Within r2SCAN meta-GGA, ilmenite-type O3SnZn is found to have an electron Frohlich coupling of 1.14, an electron polaron binding of 74 meV, an electron polaron mass of 0.28 m_e, a hole Frohlich coupling of 4.45, a hole polaron binding of 308 meV and a mean longitudinal polar phonon of 64 meV.